{"compound": "SrAs2O6", "space_group": "P-31m", "method": "a thermal average over PBEsol's bands (fitted to HSE06's)", "m*_cond (electrons, HSE06 bands) [m_e]": 0.468}
{"compound": "Zn₂TeS", "space_group": "P4̄m2", "method": "a thermal average over PBEsol's bands (fitted to HSE06's, with spin-orbit coupling)", "m*_cond (electrons, HSE06 bands) [m_e]": 0.199}